First-principles data

1. Ba1 Ge1 N1 Os1 Sc2 Th1 (space group P4/nmm): DFT (r2SCAN) formation energy -0.94 eV per atom
2. Fe-Rh-Al compound FeRhAl$_{2}$ (space group P4/mmm): revTPSS formation energy -0.67 eV per atom
3. TiPd4Zn2In (space group P4/mmm): DFT (r2SCAN) formation energy -0.56 eV per atom
4. Ni-Rh-Ga compound NiRh$_{5}$Ga$_{6}$ (space group C2/m): DFT (r2SCAN) formation energy -0.65 eV per atom
5. Al2 Ga2 N3 P1 (space group P3m1): r2SCAN+SOC formation energy -0.85 eV per atom
6. SrZnAl$_{2}$S$_{5}$ (strontium zinc aluminum sulfide) (space group P2$_{1}$): DFT (r2SCAN) formation energy -1.45 eV per atom
7. V$_{2}$CoSi (vanadium cobalt silicide) (space group Ama2): DFT (r2SCAN) formation energy -0.40 eV per atom
8. Mn-Ag-Al compound MnAgAl$_{2}$ (space group P4/mmm): DFT (r2SCAN) formation energy -0.18 eV per atom